First-principles data

When Cl18HLi6Zr6 (space group P1) is calculated with r²SCAN and HSE06, the electronic contribution to the dielectric constant is 3.84, the ionic dielectric constant is 5.55, the refractive index n is 1.96, the birefringence δ is 0.051, the R (below Eg) is 0.105 and the αe is 76.5 Å³ per formula unit.

When C20H14ClNO2 (space group P-1) is calculated with r²SCAN+rVV10, the Bader partial charge averaged over C sites is 0.12 e, the Bader partial charge averaged over H sites is 0.11 e, the Bader partial charge averaged over O sites is -1.20 e, the Bader partial charge averaged over N sites is -1.34 e and the Bader partial charge averaged over Cl sites is -0.24 e.

We ran DFT-r2SCAN on Zr6FeCo (space group Amm2) and found that its average spin moment ms per Fe site including the moments it induces is 1.09 μB and its average spin moment ms per Co site including the moments it induces is 0.57 μB.

We ran DFT-r2SCAN on Ge2MnTiY (space group I-4m2) and found that its normalized volume derivative of the magnetic moment, (V/M)(dM/dV) is 1.05 and its K is 88.4 GPa.

We ran DFT-r2SCAN on Bi2Pb3Te6 (space group R-3m) and found that its r²SCAN energy gap without spin-orbit interaction is 0.87 eV.

When Mo on As's site in AuAsO4 (space group C2/c) is calculated with r²SCAN with HSE06 band edges, the transition level ε(+/0) measured from the VBM is 2.08 eV, the transition level ε(+/0) measured down from the CBM is 1.63 eV, the transition level ε(0/-) measured from the VBM is 3.08 eV and the transition level ε(0/-) measured down from the CBM is 0.64 eV.

We ran DFT-r2SCAN on Cu2LiSn (space group P63/mmc) and found that its cell volume per atom is 15 A^3/atom.

We ran DFT-r2SCAN on O6RbVW (space group P312) and found that its conduction-band density-of-states effective mass is 4.8 m_e, its effective DOS Nc (T = 300 K) is 2.6e+20 cm^-3, its energy separation to the next conduction band is 0.41 eV, its hole eff. mass is 1.7 m_e, its density of states effective mass of holes is 1.6 m_e and its VB effective density of states at 300 K is 5e+19 cm^-3.

When ordered Ge0.8Sn0.2Te (space group Immm) is calculated with DFT-HSE06, the calculated smallest direct gap is 0.294 eV.

We ran DFT-r2SCAN on F7PaTl2 (space group C2/c) and found that its conduction-band effective mass is 44.00 m_e.

We ran DFT-PBEsol on MnFe3Co2Ni2 (space group Amm2) (at 15 GPa) and found that its net magnetic moment μ is 1.0 μ_B/atom.

When AcCu2KSb2 (space group P-3m1) is calculated with r²SCAN+rVV10, the calculated SOC-corrected band gap is 0.00 eV.

We ran r²SCAN + SOC on Fe4InIr2Si (space group P-4m2) and found that its magnetic anisotropy energy density is 2.87 MJ/m³, its magnetic anisotropy energy (MAE) is 0.48 meV per magnetic atom, its magnetocrystalline anisotropy field μ₀H_A is 5.8 T, its dimensionless magnetic hardness (κ) is 1.53, its theoretical limit of the magnetic energy product (BH)_max is 306 kJ/m³ and its spin-only saturation magnetization μ₀M_s is 1.24 T.

When BeMg4SSe4 (space group R3m) is calculated with DFT-r2SCAN, the lowest q = 0 optical phonon frequency ν_opt (minus sign if imaginary) is 37.14 cm^-1.

When a neutral gallium-site vacancy in ordered Ga0.25Al0.75N (space group Pmn21) (Ga-rich) is calculated with DFT-r2SCAN, the unrelaxed defect formation energy is 8.10 eV and the change in total magnetic moment is 3 μB.

When LiH2PO4 (lithium dihydrogen phosphate) (space group Pna21) is calculated with r²SCAN+rVV10, the formation enthalpy is -2.0 eV/atom. Experimentally, it has a formation enthalpy of -1586.6 kJ/mol, or -2.0555 eV/atom (298 K).